When CeLa$_{2}$K$_{3}$Te$_{6}$ (C2/m) is calculated with r2SCAN+rVV10, the distance between the nearest cerium and tellurium atoms is 3.21 Å, the distance between the nearest lanthanum and tellurium atoms is 3.24 Å and the distance between the nearest potassium and tellurium atoms is 3.51 Å.
We ran WC on Al$_{2}$GaAs$_{3}$ (Immm) (remark: doubtful: it includes the strain energy of another functional's geometry) and found that its formation energy is -0.2 eV atom⁻¹.
When ZnSr$_{2}$ (I4/mcm) is calculated with LDA (VWN), the density of states within about 0.2 eV of the Fermi energy is 1.055 states/eV per atom.
We ran r2SCAN on InMgSr$_{3}$ (Cmcm) and found that its V/N is 39 Å^3/atom.
When CuIrBa$_{2}$ (R3m) is calculated with optPBE-vdW, the density of states within about 0.4 eV of the Fermi energy is 0.670 states/eV per atom.
We ran HSE06 on Bi$_{2}$Zr$_{2}$Sc$_{4}$ON (I4/mmm) (remark: without LO-TO splitting) and found that its highest Γ-point phonon frequency is 478 1/cm.
We ran HSE06+D3(BJ) on Ga$_{7}$InTe$_{3}$Se$_{5}$ (P3m1) and found that its calculated widest DOS gap near the Fermi level E$_{F}$ is 1.105 eV and its calculated gap between the highest occupied and lowest unoccupied levels is 1.105 eV.
When glassy Sn–Ge–Sb–Te (5 at.% Sn, 50 at.% Ge, 10 at.% Sb and 35 at.% Te) is calculated with r2SCAN+rVV10 (remark: a learned potential made the glass; this method failed its lab check; its conductivities tend to be low), the Allen-Feldman thermal conductivity at 600 K is 0.179 W/(m·K).
When Ag2ScGaS4 (I-42m) is calculated with WC (remark: doubtful: it includes the strain energy of another functional's geometry), the formation energy is -0.8 eV atom⁻¹.
We ran r2SCAN+rVV10 on CdMg$_{2}$S$_{3}$(010) (Cc) and found that its surface energy γ is 0.7 J m⁻².
We ran LAK on Cu$_{4}$TiLi (F-43m) (remark: doubtful: it includes the strain energy of another functional's geometry) and found that its formation energy is 0.1 eV atom⁻¹.
When Ir-193 Mossbauer data on Ir$_{2}$TiCaSi (I-4m2) is calculated with r2SCAN, the Ir isomer shift relative to Ir metal is 1.97 mm/s.
We ran r2SCAN with HSE06 band edges on a V$_{\mathrm{O}}$ center in rubidium tungstate (C2/m) (Wyck. 4i, x/a = 0.17, y/b = 0, z/c = 0.63) and found that its (2+/0) defect level above the top of the valence band is 3.04 eV and its (2+/0) defect level below the bottom of the conduction band is 3.13 eV.
We ran r2SCAN+rVV10 on CoIr(11-20) (P-6m2) (7.9 Å slab) and found that its work function is 4.7 eV.
When AlCoLa$_{3}$S$_{7}$(10-10) (P6$_{3}$) (top layer S, then 2 Co and, on the other side, top layer S, then LaS) is calculated with r2SCAN, the mean surface energy γ is 0.77 J m⁻², the height of occupied surface states above the valence-band maximum (VBM) is 0.45 eV and the isotropic part of the mean tensile surface stress is 0.4 N/m.
When Co$_{5}$Ge (Cmmm) is calculated with r2SCAN, the one-dimensional rms displacement of Co atoms at 298 K is 0.072 Å and the one-dimensional rms displacement of Ge atoms at 298 K is 0.072 Å.
When Heusler Co$_{2}$MnSi (+4.5% biaxial strain parallel to (110), zero out-of-plane strain) is calculated with PBEsol+DMFT, the largest long-lived d-shell local moment in the paramagnetic state is 3.463 μB and the max. d-shell μ$_{inst}$ is 3.635 μB.
We ran r2SCAN + spin-orbit coupling on La$_{9}$Sb$_{16}$Br$_{3}$ (P6$_{3}$/m) and found that its energy separation of the spin-split valence bands is 0.00 meV, its coefficient α of the SOC-induced valence-band spin splitting is 0.00 eV Å, its spin splitting Δ$_{CB}$ is 0.00 meV and its coefficient α of the linear-in-k spin splitting in the conduction band is 0.00 eV Å.
We ran rev-vdW-DF2 on C$_{6}$Cl$_{3}$F$_{3}$ (C2/c) and found that its calculated energy gap is 3.3 eV.
When AuNiAg$_{2}$ (P4/mmm) (under an applied pressure of 4.5 GPa) is calculated with HISS+SOC, the calculated energy gap is 0.0 eV.
When TiInF$_{5}$ (Immm) is calculated with r2SCAN+U + spin-orbit coupling, the intrinsic conductivity normalised by the relaxation time τ at 900 K is 0.00048 ×10¹⁸ per Ω m s.
We ran r2SCAN on VSbS$_{2}$ (C2/c) and found that its V spin moment magnitude (with SOC) is 1.58 μB.
When Ni2Pt3 (C2/m) (double counting: fixed, bands: pbesol, kelvin: 600) is calculated with PBEsol+DMFT at 600 K with a fixed double counting, paramagnetic, the charge gap of the paramagnetic DMFT solution is 0.0 eV, the m*/m$_{DFT}$ from DMFT is 1.48, the electronic specific heat coefficient γ per formula unit from dynamical mean-field theory is 33.4 mJ/(mol K²), the maximum persistent local magnetic moment along one axis in the paramagnetic state (DMFT) is 0.33 μB and the maximum instantaneous local moment along a single axis (DMFT) is 1.06 μB.
When ZnRh$_{3}$La$_{2}$P$_{4}$ (P-4m2) is calculated with r2SCAN, the absorption cross section per unit volume of a small sphere in water from 400 to 700 nm is 15 μm²/μm³ and the absorption cross section per unit volume of a small sphere in water from 700 to 1350 nm is 7.9 μm²/μm³.
We ran SOGGA on Ni2V2O7 (C2/c) (on the lattice of Zn2V2O7) and found that its largest on-site spin moment is 1.515 μB.
We ran r2SCAN on the (010) surface of Y3Ge5 (Fdd2) (ending in Ge over Y) and found that its out-of-plane displacement of outer germanium atoms (positive away from the slab centre) is -0.01 Å.
We ran r2SCAN with hybrid band edges on the GaN–a-Hf$_{0.9}$In$_{0.1}$O$_{1.95}$ interface (remark: a learned potential made the glass; this method failed a lab check: barrier for electrons) and found that its conduction band discontinuity (barrier for electrons) is 1.354 eV.
We ran r2SCAN+D3(BJ) on ZrSn$_{2}$Se$_{6}$ (R-3) (biaxially strained by -1.2% in the (0001) plane) (remark: without LO-TO splitting) and found that its highest Γ-point phonon frequency is 257 1/cm.
We ran r2SCAN on AlMn$_{4}$Zr$_{5}$ (Pmmm) and found that its V$_{zz}$ at the Al nucleus is -2.12 ×10²¹ V/m², its electric field gradient asymmetry η at the aluminum nucleus is 0.39, its unsigned quadrupole coupling constant (QCC) of Al is 7.53 MHz and its highest nuclear quadrupole resonance frequency of aluminum is 2.20 MHz.
We ran PET-OMAD-S+D3(BJ) (machine-learned potential) on LiNaCsSb (R3m) and found that its lowest zone-centre optic mode frequency (negative when imaginary) is 55.45 1/cm.
We ran HISS on CoNbP(10-10) (P-62m) (5.2 Å slab) (remark: doubtful: it includes the strain energy of another functional's geometry) and found that its surface energy γ is 3.0 J m⁻².
We ran r2SCAN on HgZn3STe3 (R3m) (-0.75% biaxial strain in the (0001) plane) and found that its ΔE vs. the undeformed cell is 0.982 meV atom⁻¹ and its mean in-plane normal stress in the tension-positive convention is -0.713 GPa.